{"compound": "Y₃Sc₂Ag₃", "space_group": "Immm", "method": "r²SCAN", "44 component of the elastic stiffness tensor in Voigt notation [GPa]": 24.5, "55 component of the elastic stiffness tensor in Voigt notation [GPa]": 31.9, "66 component of the elastic stiffness tensor in Voigt notation [GPa]": 37.9}
{"compound": "MgRu₄Sb₁₂", "space_group": "Im3̄", "method": "r²SCAN", "11 component of the elastic stiffness tensor in Voigt notation [GPa]": 155, "12 component of the elastic stiffness tensor in Voigt notation [GPa]": 70.1, "44 component of the elastic stiffness tensor in Voigt notation [GPa]": 24.0}
{"compound": "BiMgMnO6", "space_group": "P-1", "method": "r²SCAN", "44 component of the elastic stiffness tensor in Voigt notation [GPa]": 68.5, "55 component of the elastic stiffness tensor in Voigt notation [GPa]": 66.4, "66 component of the elastic stiffness tensor in Voigt notation [GPa]": 79.7, "14 component of the elastic stiffness tensor in Voigt notation [GPa]": 7.4, "15 component of the elastic stiffness tensor in Voigt notation [GPa]": -4.9, "16 component of the elastic stiffness tensor in Voigt notation [GPa]": -7.8}
{"compound": "AgGe₂O₂(AsO₄)", "space_group": "C2/c", "method": "r²SCAN", "46 component of the elastic stiffness tensor in Voigt notation [GPa]": 2.9}